DFT results

crystal & symmetry & lab value & method & result \\
\hline
tetragonal MnPt9Ga2 & P4/mmm, No. 123 & - & DFT-r2SCAN & E_hull 23 meV/atom; cohesion energy 5.47 eV/atom; density of states at the Fermi energy 0.79 per eV per atom; γ_band 22.4 mJ/(mol K²); density 18.05 g/cc; E_form (SOC) -0.441 eV/atom \\
Hf3Rh2Al3 & P-62m & - & DFT-r2SCAN & E_hull 106 meV/atom; cohesion energy 5.79 eV/atom; density of states at the Fermi energy 0.40 per eV per atom; γ_band 7.52 mJ/(mol K²); density 9.51 g/cc; E_form (SOC) -0.701 eV/atom \\
Cr2TiTe4 & Cm & - & DFT-r2SCAN & E_hull 22 meV/atom; cohesion energy 3.55 eV/atom; density of states at the Fermi energy 0.35 per eV per atom; γ_band 5.74 mJ/(mol K²); density 6.21 g/cc; E_form (SOC) -0.582 eV/atom \\
trigonal Bi4InSe7 & P-3m1, No. 164 & - & r2SCAN+rVV10 & E_hull 39 meV/atom; cohesion energy 3.08 eV/atom; density of states at the Fermi energy 0.63 per eV per atom; γ_band 17.9 mJ/(mol K²); density 7.34 g/cc; E_form (SOC) -0.364 eV/atom \\
monoclinic Ba6PS2At3 & C2/m, No. 12 & - & r2SCAN+rVV10 & E_hull 0.0 meV/atom; density of states at the Fermi energy 0.45 per eV per atom; γ_band 12.8 mJ/(mol K²); density 5.53 g/cc; E_form (SOC) -1.781 eV/atom \\
orthorhombic HfTiZnN & Cmcm, No. 63 & - & DFT-r2SCAN & E_hull 0.0 meV/atom; cohesion energy 5.51 eV/atom; density of states at the Fermi energy 0.44 per eV per atom; γ_band 4.16 mJ/(mol K²); density 9.30 g/cc; E_form (SOC) -1.179 eV/atom \\
orthorhombic Co5Al & Cmmm, No. 65 & - & DFT-r2SCAN & E_hull 73 meV/atom; cohesion energy 4.64 eV/atom; density of states at the Fermi energy 0.60 per eV per atom; γ_band 8.46 mJ/(mol K²); density 7.92 g/cc \\
Sc2ZrZn & P4mm & - & DFT-r2SCAN & E_hull 85 meV/atom; cohesion energy 3.94 eV/atom; density of states at the Fermi energy 0.87 per eV per atom; γ_band 8.24 mJ/(mol K²); density 4.74 g/cc \\
Ba6IrIn & C2/m & - & r2SCAN+rVV10 & E_hull 86 meV/atom; cohesion energy 3.15 eV/atom; density of states at the Fermi energy 0.79 per eV per atom; γ_band 14.88 mJ/(mol K²); density 4.53 g/cc; E_form (SOC) -0.181 eV/atom \\
tetragonal Ti2NbSi & P4/mmm, No. 123 & - & DFT-r2SCAN & E_hull 74 meV/atom; cohesion energy 5.58 eV/atom; density of states at the Fermi energy 0.65 per eV per atom; γ_band 6.16 mJ/(mol K²); density 5.73 g/cc \\
tetragonal Ag4CuF5 & I4/m, No. 87 & - & DFT-r2SCAN & E_hull 12 meV/atom; cohesion energy 3.24 eV/atom; density of states at the Fermi energy 0.16 per eV per atom; γ_band 3.8 mJ/(mol K²); density 6.97 g/cc \\
rhombohedral HoAl3 & R-3m, No. 166 & HoAl3 (cubic, Pm-3m): density = 5.324 g/cm³ (X-ray density) & DFT-r2SCAN & E_hull 0.0 meV/atom; density of states at the Fermi energy 0.29 per eV per atom; γ_band 2.76 mJ/(mol K²); density 5.38 g/cc \\